Calculated properties

Task: estimate the r²SCAN+U result for AlCrGa2O6 (space group #146).
Answer: average Ga vibrational frequency ω_av 236 cm-1, average Al vibrational frequency ω_av 414 cm-1, average Cr vibrational frequency ω_av 336 cm-1 and average O vibrational frequency ω_av 503 cm-1

Q: What does HSE06+SOC give for free holes in Cu2MgSe3SiTe (space group #8)?
A: The highest power factor normalised by the relaxation time at 300 K with a Seebeck coefficient of magnitude no less than 100 microvolts per K is 11 ×10¹⁰ W/(m K² s).

Q: What does DFT (r2SCAN) give for MnSnF6 (space group R-3) (temperature: 300)?
A: The four-phonon scattering fraction for heat-carrying modes at 300 K from the Boltzmann transport equation with r2SCAN is 19.3 % and the r2SCAN BTE mean free path Λ_50 at 50% thermal conductivity accumulation at 300 K is 11.0 nm.

Q: What does DFT (r2SCAN) give for BiPd5Si (space group #123) (remark: metallic, and in good metals electrons carry most of the heat)?
A: The bulk modulus divided by modulus of rigidity is 3.61, the longitudinal wave speed c_L is 4.33 km/s, the S-wave velocity V_S is 1.95 km/s, the average sound velocity is 2.19 km/s, the Debye temperature θ_D is 257 K and the glass limit of κ_lat is 0.71 W/(m·K).